DFT (r2SCAN) predicts that SrCaSn4 (F-43m) has a reflectance trough wavelength of 420 nm and a reflectance at the dip minimum of 50 %.
DFT (r2SCAN) predicts that a (1 0 3)-oriented surface of SrMnCuGe<sub>2</sub> (I-4m2, No. 119) (Mn termination above Ge and, on the other side, Cu termination above Ge) has an average surface energy of the two slab faces of 0.87 J m⁻² and an average isotropic surface stress (positive = tensile) of 0.5 N/m.
r2SCAN+D3(BJ)-ATM predicts that ZnTe (F-43m, No. 216) has a mean electronic dielectric constant ε<sub>∞</sub> of 7.832, a static refractive index n(0) averaged over directions of 2.799 and an extraordinary minus ordinary refractive index of 0.000. In experiments on it, the electronic permittivity is 7.28 (300 K) and the refractive index is 2.99 (cubic, at 633 nm).
r2SCAN with HSE06 band edges predicts that a zinc antisite on the sulfur site in ZnS (P3m1, No. 156) (growth environment in which the defect forms most readily, lattice site 1b (1/3, 2/3, 0.84)) has a formation energy at the VBM for charge state +2 of -0.56 eV, a formation energy at the VBM for charge state +1 of 1.15 eV, a formation energy at the VBM for charge state 0 of 3.06 eV, a formation energy at the VBM for charge state -1 of 5.88 eV and a formation energy at the VBM for charge state -2 of 9.31 eV.